First-principles data

PET-OMat-S (machine-learned potential) predicts that Pd₂B (I4/mcm) has a unit-cell volume of 143.7 Å³ and a number of atoms in the cell of 12.

DFT-LDA gives In₃AlGa₄Sb₈ (R3m) a cell volume V (hexagonal axes) of 1439 Å³ and a number of formula units Z of 3.

DFT (PBEsol) gives Zn₄Ag₄Au (I4/mmm) a cell volume V of 277.2 Å³, a number of atoms in the cell of 18 and a volume per atom of 15.40 Å³.

DFT (PBEsol) gives Bi₂Sr₂Ca (P3̄m1) a conventional cell volume (Z = 1) of 187.5 Å³.

DFT (PBEsol) predicts that Ni₂Cr₃ (P4/mmm) (remark: doubtful) has a volume of the conventional unit cell (10 atoms) of 113.4 Å³ and a volume per atom of 11.34 Å³.

DFT (PBEsol) predicts that Rh₂NbTa₅ (P4̄m2) has a unit cell volume of 133.4 Å³ and a number of formula units Z of 1.

revPBE gives Hg4SSeTe2 (P3m1) a volume of the conventional unit cell of 271.7 Å³, a number of formula units Z of 1 and a volume per atom of 33.96 Å³.

DFT (PBEsol) gives Ni₃PdPtCo₅ (Amm2) a conventional cell volume of 228.0 Å³ and a number of atoms in the cell of 20.

r2SCAN meta-GGA gives Cu₃TlTe₃ (R3̄) a volume of the conventional unit cell (hexagonal axes, Z = 6) of 1111 Å³ and a volume per atom of 26.46 Å³.

r2SCAN meta-GGA gives In3BSb4 (Amm2) a unit cell volume (16 atoms) of 489.9 Å³.

r²SCAN+rVV10 gives Ni₉Nb₄Ti₂ (Cm) a volume of the conventional unit cell (Z = 2) of 390.0 Å³.

r2SCAN meta-GGA gives ZrAl₂BaO₆ (C2/c) a volume of the conventional unit cell (Z = 8) of 1129 Å³ and a volume per atom of 14.11 Å³.

PET-OMat-S (machine-learned potential) predicts that HgPdCs₂I₆ (I4/mmm) has a volume of the unit cell (20 atoms) of 896.8 Å³.

r²SCAN+rVV10 predicts that CdIn2F4 (I4/mmm) has a unit cell volume of 226.5 Å³ and a number of formula units Z of 2.

SevenNet-l3i5+D3(BJ) (machine-learned potential) predicts that Mo₂WS₄Se₂ (Cm) has a volume of the unit cell (Z = 2) of 324.4 Å³.

HSEsol predicts that inverse Heusler GaNiFe₂ has a unit cell volume (16 atoms) of 186.7 Å³.